First-principles data

compound & space group & theory & result \\
\hline
Co2 La1 N1 Sb1 & Cmcm, orthorhombic & r2SCAN & plasma frequency ω$_p$ 2.45 eV; Fermi velocity v$_F$ (rms) 2.62 ×10⁵ m/s; λ × ρ$_0$ 24.4 ×10⁻¹⁶ Ω m²; lowest plasma frequency ω$_p$ 2.07 eV; ω$_p$,max 2.84 eV; ρ × λ (best axis) 20.2 ×10⁻¹⁶ Ω m² \\
Al3 Fe1 Rh4 & P4/mmm, tetragonal & r2SCAN & plasma frequency ω$_p$ 2.27 eV; Fermi velocity v$_F$ (rms) 3.22 ×10⁵ m/s; λ × ρ$_0$ 35.2 ×10⁻¹⁶ Ω m²; lowest plasma frequency ω$_p$ 1.89 eV; ω$_p$,max 2.44 eV; ρ × λ (best axis) 31.1 ×10⁻¹⁶ Ω m² \\
Al1 Cu1 Pd1 Sc1 & F$\bar{4}$3m, cubic & r2SCAN & plasma frequency ω$_p$ 5.35 eV; Fermi velocity v$_F$ (rms) 5.88 ×10⁵ m/s; λ × ρ$_0$ 10.4 ×10⁻¹⁶ Ω m² \\
Fe4 Ir1 Nb1 & F$\bar{4}$3m, cubic & r2SCAN & plasma frequency ω$_p$ 2.83 eV; Fermi velocity v$_F$ (rms) 2.08 ×10⁵ m/s; λ × ρ$_0$ 17.1 ×10⁻¹⁶ Ω m²; transport spin polarization P$_t$ 61 % \\
Sn3 Ti5 & P6$_3$/mcm, hexagonal & r2SCAN & plasma frequency ω$_p$ 2.08 eV; Fermi velocity v$_F$ (rms) 2.20 ×10⁵ m/s; λ × ρ$_0$ 26.8 ×10⁻¹⁶ Ω m²; lowest plasma frequency ω$_p$ 1.77 eV; ω$_p$,max 2.58 eV; ρ × λ (best axis) 19.0 ×10⁻¹⁶ Ω m² \\
C3 Mo2 Sc1 Ti1 & Cm, monoclinic & r2SCAN & plasma frequency ω$_p$ 3.44 eV; Fermi velocity v$_F$ (rms) 3.90 ×10⁵ m/s; λ × ρ$_0$ 17.2 ×10⁻¹⁶ Ω m²; lowest plasma frequency ω$_p$ 3.20 eV; ω$_p$,max 3.56 eV; ρ × λ (best axis) 16.5 ×10⁻¹⁶ Ω m² \\
ordered Hf$_{0.5}$Ti$_{1.5}$Ni & Cmcm, orthorhombic & r2SCAN & plasma frequency ω$_p$ 2.42 eV; Fermi velocity v$_F$ (rms) 2.02 ×10⁵ m/s; λ × ρ$_0$ 19.0 ×10⁻¹⁶ Ω m²; lowest plasma frequency ω$_p$ 2.18 eV; ω$_p$,max 2.56 eV; ρ × λ (best axis) 17.1 ×10⁻¹⁶ Ω m² \\
B1 In1 Ir1 Ni2 & P4/mmm, tetragonal & r2SCAN & plasma frequency ω$_p$ 4.06 eV; Fermi velocity v$_F$ (rms) 4.35 ×10⁵ m/s; λ × ρ$_0$ 14.1 ×10⁻¹⁶ Ω m²; lowest plasma frequency ω$_p$ 3.86 eV; ω$_p$,max 4.16 eV; ρ × λ (best axis) 13.3 ×10⁻¹⁶ Ω m² \\